{"formula": "zinc-blende CuBr", "xc": "PBEsol", "unit cell volume [Å³]": 174.6, "number of formula units Z": 4}
{"formula": "SiGe", "sg": "Pmma", "xc": "r2SCAN", "unit cell volume [Å³]": 85.33, "number of formula units Z": 2, "volume per atom [Å³]": 21.33}